Computed values

formula & space group & theory & result \\
\hline
P21/m Bi2In4S9(101) on Cmcm Ta3N5(001) & - & r2SCAN+rVV10 with HSE06 band edges & hole barrier from Bi$_2$In$_4$S$_9$ into Ta$_3$N$_5$ -0.51 eV \\
AlZn$_{11}$Sc & C2/m & r2SCAN & first-neighbor distance r(Zn–Zn) 2.52 angstrom; nearest-neighbour Zn–Al distance 2.56 angstrom; nearest-neighbour Sc–Zn distance 3.04 angstrom \\
CuPtTa$_2$ & Pmm2 & r2SCAN & enthalpy of formation -0.32 eV/atom \\
Ir$_3$Ru$_3$W$_2$ & Pm & r2SCAN & R(450 nm) 62 %; R(550 nm) 61 %; R(633 nm) 58 %; R(650 nm) 58 % \\